- TiIr (Cmmm, #65), biaxially strained by +1.5% in the (001) plane: hybrid DFT (HSE06) lowest ω_opt(Γ) (< 0 if imaginary) 104.5 cm-1
- GaAlNP (P3m1), -1.5% uniaxial strain along [11-20]: SOGGA11 lowest ω_opt(Γ) (< 0 if imaginary) 73.38 cm-1
- Hf4CO3 (P4/mmm, #123): MACE-MPA-0 (machine-learned potential) lowest ω_opt(Γ) (< 0 if imaginary) -62.04 cm-1
- CdHg5S4Te2 (P3m1, #156), +3% uniaxial deformation along [11-20]: DFT (r2SCAN) lowest ω_opt(Γ) (< 0 if imaginary) 13.50 cm-1
- TaNbBi2 (Pmm2), +2% biaxial strain in the (010) plane, other dimensions held: DFT (r2SCAN) lowest ω_opt(Γ) (< 0 if imaginary) 37.46 cm-1
- Sn2Zn2S3Se (P3m1, #156): DFT-LDA lowest ω_opt(Γ) (< 0 if imaginary) -35.06 cm-1
- RuPt2 (Immm, #71): PET-OMat-S (machine-learned potential) lowest ω_opt(Γ) (< 0 if imaginary) 98.22 cm-1
- CdSe (Fm-3m), +1% biaxial strain in the (001) plane: DFT (r2SCAN) lowest ω_opt(Γ) (< 0 if imaginary) 73.86 cm-1
- HfZrSe2Te2 (Cm, #8), biaxially strained by +1.5% in the (100) plane: rVV10 lowest ω_opt(Γ) (< 0 if imaginary) 52.15 cm-1
- KTaAs2 (I-42d, #122), biaxially strained by +1.6% in the (001) plane: DFT (PBEsol) lowest ω_opt(Γ) (< 0 if imaginary) 16.94 cm-1
- β-CuI (P-3m1, #164): HSE06+D3 lowest ω_opt(Γ) (< 0 if imaginary) 25.75 cm-1
- Ba2FeSbO6 (Fm-3m, #225): DFT (PBEsol) (remark: not the ground state) lowest ω_opt(Γ) (< 0 if imaginary) 121.2 cm-1
- Ag3Si2 (R-3m, #166), lattice parameters set to Cu3Si2 values: DFT (r2SCAN) lowest ω_opt(Γ) (< 0 if imaginary) 95.22 cm-1
- CrB-type NbB, biaxially strained by +0.8% in the (001) plane: hybrid DFT (HSE06) lowest ω_opt(Γ) (< 0 if imaginary) 209.6 cm-1
- MgCu2In2S5 (Cm): DFT (r2SCAN) lowest ω_opt(Γ) (< 0 if imaginary) 47.51 cm-1
- K4H4TeSSe2 (Cm, #8): DFT (r2SCAN) lowest ω_opt(Γ) (< 0 if imaginary) 36.35 cm-1, average high-frequency dielectric constant 2.996, orientationally averaged refractive index in the long-wavelength limit 1.731
- C11H15CuCl2N2O2 (P1, #1), at 2 GPa: r²SCAN+D3(BJ) lowest ω_opt(Γ) (< 0 if imaginary) 49.66 cm-1
- δ-Ni2Al3: hybrid DFT (HSE06) lowest ω_opt(Γ) (< 0 if imaginary) 207.2 cm-1
- HfSiCSn (R3m, #160), lattice parameters set to GeSiCSn values: DFT (PBEsol) lowest ω_opt(Γ) (< 0 if imaginary) -156.3 cm-1
- MgZn4O5 (C2/m, #12): DFT (r2SCAN) lowest ω_opt(Γ) (< 0 if imaginary) 126.9 cm-1, lattice thermal conductivity at 300 K, averaged over x, y and z 8.142 W/m-K, mean phonon thermal conductivity κ_ph at 300 K, excluding phonon-isotope scattering 8.217 W/m-K
- HfW2Si2C5 (R3m): DFT (r2SCAN) lowest ω_opt(Γ) (< 0 if imaginary) 19.56 cm-1
- CaCu2GaSi (I4mm, #107): DFT (PBEsol) lowest ω_opt(Γ) (< 0 if imaginary) 69.16 cm-1, basal-plane ρ_e-ph at 300 K 17.23 μΩ-cm, phonon-limited resistivity along the c axis at 300 K 11.02 μΩ-cm, λ_ep 0.465, mean free path l_e of conduction electrons at 300 K 7.617 nm
- NaCdClBr2 (P21/m, #11): r²SCAN+D3(BJ)-ATM lowest ω_opt(Γ) (< 0 if imaginary) 43.89 cm-1, average high-frequency dielectric constant 3.203, orientationally averaged refractive index in the long-wavelength limit 1.790
- YScPtPd (F-43m, #216): MACE-MPA-0 (machine-learned potential) lowest ω_opt(Γ) (< 0 if imaginary) 54.94 cm-1
- RbK4AuP2 (R-3m, #166): DFT (PBEsol) lowest ω_opt(Γ) (< 0 if imaginary) 43.87 cm-1
- KCuO (Cmcm, #63): r²SCAN+D3(BJ)-ATM lowest ω_opt(Γ) (< 0 if imaginary) 51.40 cm-1, average high-frequency dielectric constant 3.678, orientationally averaged refractive index in the long-wavelength limit 1.918
- Ti2NbCoSi4 (Pmmm, #47): MACE-MPA-0 (machine-learned potential) (remark: doubtful: it relaxed to a cell whose proportions differ from the given one's by over 8%) lowest ω_opt(Γ) (< 0 if imaginary) -182.0 cm-1
- beta1-Cu3Al (Fm-3m), +2% biaxial strain in the (111) plane: hybrid DFT (HSE06) lowest ω_opt(Γ) (< 0 if imaginary) 136.1 cm-1
- Ir2CuZn (P4mm, #99), +1.5% uniaxial deformation along [100], cell otherwise fixed: MACE-MPA-0 (machine-learned potential) lowest ω_opt(Γ) (< 0 if imaginary) 101.7 cm-1
- FeSn2TaO8 (Immm, #71): DFT (PBEsol) (remark: not the ground state) lowest ω_opt(Γ) (< 0 if imaginary) 61.98 cm-1
- HgGaSbTe (R3m): DFT (r2SCAN) lowest ω_opt(Γ) (< 0 if imaginary) 26.35 cm-1, κ_L perpendicular to c at 300 K 2.487 W/m-K
- ZrRuFeSn (F-43m, #216): DFT (r2SCAN) lowest ω_opt(Γ) (< 0 if imaginary) 194.2 cm-1